{"compound": "AcCsSe2", "space_group": "P6_3/mmc", "method": "MACE-MPA-0 (machine-learned potential)", "unit cell volume [Å³]": 316.8, "number of formula units Z": 2, "volume per atom [Å³]": 39.60}
{"compound": "In3AlAs2Bi2", "space_group": "P3m1", "method": "mBEEF", "unit cell volume [Å³]": 252.6, "number of atoms in the cell": 8, "volume per atom [Å³]": 31.58}
{"compound": "SrIrCuO5", "space_group": "C2/c", "method": "r2SCAN", "unit cell volume (Z = 4) [Å³]": 405.7, "volume per atom [Å³]": 12.68}
{"compound": "AlCu3", "space_group": "P6_3/mmc", "method": "r2SCAN", "unit cell volume (8 atoms) [Å³]": 96.52}